Calculated properties

We ran PBEsol on H₃INa₄ [Pm3̄m, cubic] and found that its relative permittivity εr (electronic contribution, averaged over directions) is 3.346, its directionally averaged long-wavelength refractive index is 1.829 and its birefringence n∥ − n⊥ relative to the optic axis is 0.000.
We ran PBEsol on Al₂As₂BP [P3m1, trigonal] (remark: doubtful) and found that its relative permittivity εr (electronic contribution, averaged over directions) is 10.66, its directionally averaged lattice thermal conductivity κL at 300 K is 36.47 W/m-K, its phonon thermal conductivity perpendicular to the c-axis at 300 K is 41.14 W/m-K, its c-axis κ_lat at 300 K is 27.12 W/m-K, its direction-averaged lattice contribution to the thermal conductivity at 300 K with every element isotopically pure is 36.70 W/m-K and its directionally averaged long-wavelength refractive index is 3.266.